DFT results

## AuIn3As2Te2 [P-4m2]
PET-OMat-S (machine-learned potential) results
unit cell volume (8 atoms): 256.3 Å³